DFT results

When Ag4TeSe [C2/c] is calculated with r2SCAN, the plasma frequency is 0.72 eV, the rms Fermi velocity is 3.86 ×10⁵ m/s, the resistivity times mean free path is 397 ×10⁻¹⁶ Ω m², the lowest plasma frequency is 0.66 eV, the highest plasma frequency is 0.79 eV and the resistivity times mean free path along best axis is 331 ×10⁻¹⁶ Ω m².
We ran r2SCAN on HfPd9Al2 [P4/mmm, #123] and found that its plasma frequency is 3.71 eV, its rms Fermi velocity is 3.82 ×10⁵ m/s, its resistivity times mean free path is 16.2 ×10⁻¹⁶ Ω m², its lowest plasma frequency is 2.92 eV, its highest plasma frequency is 4.04 eV and its resistivity times mean free path along best axis is 14.7 ×10⁻¹⁶ Ω m².
We ran r2SCAN on Y2AuSi2 [P4/mbm, #127] and found that its plasma frequency is 3.57 eV, its rms Fermi velocity is 4.73 ×10⁵ m/s, its resistivity times mean free path is 19.1 ×10⁻¹⁶ Ω m², its lowest plasma frequency is 3.29 eV, its highest plasma frequency is 3.71 eV and its resistivity times mean free path along best axis is 19.0 ×10⁻¹⁶ Ω m².
When Li2HgZnF8 [C2/m, #12] is calculated with r2SCAN, the plasma frequency is 1.62 eV, the rms Fermi velocity is 2.20 ×10⁵ m/s, the resistivity times mean free path is 42.1 ×10⁻¹⁶ Ω m², the lowest plasma frequency is 0.20 eV, the highest plasma frequency is 2.76 eV and the resistivity times mean free path along best axis is 14.6 ×10⁻¹⁶ Ω m².
We ran r2SCAN on Mg2Rh3Ga [Cmmm, #65] and found that its plasma frequency is 6.00 eV, its rms Fermi velocity is 7.47 ×10⁵ m/s, its resistivity times mean free path is 10.4 ×10⁻¹⁶ Ω m², its lowest plasma frequency is 5.81 eV, its highest plasma frequency is 6.32 eV and its resistivity times mean free path along best axis is 9.10 ×10⁻¹⁶ Ω m².
When CrFe2Ni [I-4m2, #119] is calculated with r2SCAN, the plasma frequency is 4.13 eV, the rms Fermi velocity is 3.48 ×10⁵ m/s, the resistivity times mean free path is 12.0 ×10⁻¹⁶ Ω m², the lowest plasma frequency is 4.05 eV, the highest plasma frequency is 4.16 eV and the resistivity times mean free path along best axis is 11.9 ×10⁻¹⁶ Ω m².
When YPdAg [Cmcm, #63] is calculated with r2SCAN, the plasma frequency is 4.23 eV, the rms Fermi velocity is 5.44 ×10⁵ m/s, the resistivity times mean free path is 16.9 ×10⁻¹⁶ Ω m², the lowest plasma frequency is 3.50 eV, the highest plasma frequency is 4.75 eV and the resistivity times mean free path along best axis is 15.1 ×10⁻¹⁶ Ω m².
When Hf3NiCu2Al3 [P-62m, #189] is calculated with r2SCAN, the plasma frequency is 2.72 eV, the rms Fermi velocity is 3.37 ×10⁵ m/s, the resistivity times mean free path is 24.3 ×10⁻¹⁶ Ω m², the lowest plasma frequency is 1.77 eV, the highest plasma frequency is 4.00 eV and the resistivity times mean free path along best axis is 12.1 ×10⁻¹⁶ Ω m².
When Hf4CuInN2 [P-6m2, #187] is calculated with r2SCAN, the plasma frequency is 3.43 eV, the rms Fermi velocity is 4.35 ×10⁵ m/s, the resistivity times mean free path is 19.8 ×10⁻¹⁶ Ω m², the lowest plasma frequency is 2.21 eV, the highest plasma frequency is 3.90 eV and the resistivity times mean free path along best axis is 15.4 ×10⁻¹⁶ Ω m².
When TiNbPdCu [P4mm, #99] is calculated with r2SCAN, the plasma frequency is 4.26 eV, the rms Fermi velocity is 4.19 ×10⁵ m/s, the resistivity times mean free path is 11.9 ×10⁻¹⁶ Ω m², the lowest plasma frequency is 3.58 eV, the highest plasma frequency is 4.56 eV and the resistivity times mean free path along best axis is 10.2 ×10⁻¹⁶ Ω m².
We ran r2SCAN on AgAl4 [I4/mmm, #139] and found that its plasma frequency is 9.09 eV, its rms Fermi velocity is 12.4 ×10⁵ m/s, its resistivity times mean free path is 7.75 ×10⁻¹⁶ Ω m², its lowest plasma frequency is 7.35 eV, its highest plasma frequency is 9.85 eV and its resistivity times mean free path along best axis is 6.80 ×10⁻¹⁶ Ω m².
We ran r2SCAN on Ba3Ag3Al8 [Immm, #71] and found that its plasma frequency is 2.90 eV, its rms Fermi velocity is 5.07 ×10⁵ m/s, its resistivity times mean free path is 31.2 ×10⁻¹⁶ Ω m², its lowest plasma frequency is 2.83 eV, its highest plasma frequency is 3.02 eV and its resistivity times mean free path along best axis is 27.8 ×10⁻¹⁶ Ω m².
When In13Bi3 [Amm2, #38] is calculated with r2SCAN, the plasma frequency is 4.93 eV, the rms Fermi velocity is 8.02 ×10⁵ m/s, the resistivity times mean free path is 17.5 ×10⁻¹⁶ Ω m², the lowest plasma frequency is 4.44 eV, the highest plasma frequency is 5.35 eV and the resistivity times mean free path along best axis is 14.9 ×10⁻¹⁶ Ω m².
When AgGa3Al3 [P-1] is calculated with r2SCAN, the plasma frequency is 7.84 eV, the rms Fermi velocity is 10.7 ×10⁵ m/s, the resistivity times mean free path is 9.13 ×10⁻¹⁶ Ω m², the lowest plasma frequency is 7.47 eV, the highest plasma frequency is 8.13 eV and the resistivity times mean free path along best axis is 8.59 ×10⁻¹⁶ Ω m².
We ran r2SCAN on Pd6B [Fddd] and found that its plasma frequency is 5.13 eV, its rms Fermi velocity is 5.12 ×10⁵ m/s, its resistivity times mean free path is 11.9 ×10⁻¹⁶ Ω m², its lowest plasma frequency is 5.04 eV, its highest plasma frequency is 5.26 eV and its resistivity times mean free path along best axis is 11.9 ×10⁻¹⁶ Ω m².
When Ca2Sc2CBi2 [I4/mmm, #139] is calculated with r2SCAN, the plasma frequency is 0.78 eV, the rms Fermi velocity is 4.70 ×10⁵ m/s, the resistivity times mean free path is 412 ×10⁻¹⁶ Ω m², the lowest plasma frequency is 0.54 eV, the highest plasma frequency is 0.87 eV and the resistivity times mean free path along best axis is 326 ×10⁻¹⁶ Ω m².
We ran r2SCAN on Sr3Mg4Sn4 [Immm, #71] and found that its plasma frequency is 1.45 eV, its rms Fermi velocity is 4.16 ×10⁵ m/s, its resistivity times mean free path is 105 ×10⁻¹⁶ Ω m², its lowest plasma frequency is 0.68 eV, its highest plasma frequency is 2.04 eV and its resistivity times mean free path along best axis is 61.4 ×10⁻¹⁶ Ω m².
When Sr3Ir4Sn4 [I-43m, #217] is calculated with r2SCAN, the plasma frequency is 2.08 eV, the rms Fermi velocity is 2.28 ×10⁵ m/s and the resistivity times mean free path is 30.9 ×10⁻¹⁶ Ω m².
We ran r2SCAN on Mg6Pt5Ga [Immm, #71] and found that its plasma frequency is 5.74 eV, its rms Fermi velocity is 8.60 ×10⁵ m/s, its resistivity times mean free path is 14.2 ×10⁻¹⁶ Ω m², its lowest plasma frequency is 4.66 eV, its highest plasma frequency is 6.96 eV and its resistivity times mean free path along best axis is 10.0 ×10⁻¹⁶ Ω m².
We ran r2SCAN on Rb5Hg2F12 [C2/m] and found that its plasma frequency is 0.79 eV, its rms Fermi velocity is 1.56 ×10⁵ m/s, its resistivity times mean free path is 134 ×10⁻¹⁶ Ω m², its lowest plasma frequency is 0.19 eV, its highest plasma frequency is 1.27 eV and its resistivity times mean free path along best axis is 54.5 ×10⁻¹⁶ Ω m².
When Mn6GaGe [P-6m2, #187] is calculated with r2SCAN, the plasma frequency is 2.98 eV, the rms Fermi velocity is 2.75 ×10⁵ m/s, the resistivity times mean free path is 16.1 ×10⁻¹⁶ Ω m², the lowest plasma frequency is 2.69 eV, the highest plasma frequency is 3.11 eV and the resistivity times mean free path along best axis is 14.8 ×10⁻¹⁶ Ω m².
We ran r2SCAN on Ti3Pd4In [Pmma, #51] and found that its plasma frequency is 2.32 eV, its rms Fermi velocity is 2.24 ×10⁵ m/s, its resistivity times mean free path is 22.2 ×10⁻¹⁶ Ω m², its lowest plasma frequency is 2.22 eV, its highest plasma frequency is 2.40 eV and its resistivity times mean free path along best axis is 20.3 ×10⁻¹⁶ Ω m².
We ran r2SCAN on Cu5Ga [R32] and found that its plasma frequency is 7.78 eV, its rms Fermi velocity is 10.1 ×10⁵ m/s, its resistivity times mean free path is 8.65 ×10⁻¹⁶ Ω m², its lowest plasma frequency is 7.46 eV, its highest plasma frequency is 8.40 eV and its resistivity times mean free path along best axis is 7.63 ×10⁻¹⁶ Ω m².
When LaMg2Ag3 [P4/mmm, #123] is calculated with r2SCAN, the plasma frequency is 5.65 eV, the rms Fermi velocity is 7.12 ×10⁵ m/s, the resistivity times mean free path is 12.0 ×10⁻¹⁶ Ω m², the lowest plasma frequency is 4.43 eV, the highest plasma frequency is 6.17 eV and the resistivity times mean free path along best axis is 10.3 ×10⁻¹⁶ Ω m².
We ran r2SCAN on In3GaSn3 [P-1, #2] and found that its plasma frequency is 6.72 eV, its rms Fermi velocity is 9.89 ×10⁵ m/s, its resistivity times mean free path is 11.7 ×10⁻¹⁶ Ω m², its lowest plasma frequency is 6.36 eV, its highest plasma frequency is 7.06 eV and its resistivity times mean free path along best axis is 10.8 ×10⁻¹⁶ Ω m².
When Pt12Zn3Ge [P4/mmm] is calculated with r2SCAN, the plasma frequency is 4.52 eV, the rms Fermi velocity is 3.78 ×10⁵ m/s, the resistivity times mean free path is 9.98 ×10⁻¹⁶ Ω m², the lowest plasma frequency is 3.72 eV, the highest plasma frequency is 4.87 eV and the resistivity times mean free path along best axis is 8.67 ×10⁻¹⁶ Ω m².
When Hf2TaFe3 [P4/mmm, #123] is calculated with r2SCAN, the plasma frequency is 3.28 eV, the rms Fermi velocity is 3.64 ×10⁵ m/s, the resistivity times mean free path is 17.8 ×10⁻¹⁶ Ω m², the lowest plasma frequency is 3.20 eV, the highest plasma frequency is 3.44 eV and the resistivity times mean free path along best axis is 16.5 ×10⁻¹⁶ Ω m².
When Ti2MnSi3 [P63/mmc, #194] is calculated with r2SCAN, the plasma frequency is 2.00 eV, the rms Fermi velocity is 1.85 ×10⁵ m/s, the resistivity times mean free path is 24.2 ×10⁻¹⁶ Ω m², the lowest plasma frequency is 1.83 eV, the highest plasma frequency is 2.32 eV and the resistivity times mean free path along best axis is 19.0 ×10⁻¹⁶ Ω m².
When La3Ag3Zn [C2/m, #12] is calculated with r2SCAN, the plasma frequency is 2.33 eV, the rms Fermi velocity is 2.51 ×10⁵ m/s, the resistivity times mean free path is 24.8 ×10⁻¹⁶ Ω m², the lowest plasma frequency is 2.01 eV, the highest plasma frequency is 2.75 eV and the resistivity times mean free path along best axis is 19.2 ×10⁻¹⁶ Ω m².
When Cu4Al3 [R-3, #148] is calculated with r2SCAN, the plasma frequency is 6.01 eV, the rms Fermi velocity is 10.9 ×10⁵ m/s, the resistivity times mean free path is 15.9 ×10⁻¹⁶ Ω m², the lowest plasma frequency is 5.85 eV, the highest plasma frequency is 6.09 eV and the resistivity times mean free path along best axis is 15.7 ×10⁻¹⁶ Ω m².
When VCuZnAl [P4mm, #99] is calculated with r2SCAN, the plasma frequency is 3.94 eV, the rms Fermi velocity is 5.44 ×10⁵ m/s, the resistivity times mean free path is 17.7 ×10⁻¹⁶ Ω m², the lowest plasma frequency is 3.38 eV, the highest plasma frequency is 4.20 eV and the resistivity times mean free path along best axis is 15.2 ×10⁻¹⁶ Ω m².
We ran r²SCAN+rVV10 on NiPt5Se12 [C2/m, #12] and found that its plasma frequency is 0.69 eV, its rms Fermi velocity is 1.93 ×10⁵ m/s, its resistivity times mean free path is 223 ×10⁻¹⁶ Ω m², its lowest plasma frequency is 0.59 eV, its highest plasma frequency is 0.82 eV and its resistivity times mean free path along best axis is 163 ×10⁻¹⁶ Ω m².